According to DFT (PBE), Ti₅Nb intermetallic [No. 47] has a unit cell volume of 104.8 Å³ and a number of atoms in the cell of 6.
At the r2SCAN+U level, the manganese titanium chloride MnTiCl₅ [No. 12] shows a conventional cell volume of 706.2 Å³, a number of formula units Z of 4 and a volume per atom of 25.22 Å³.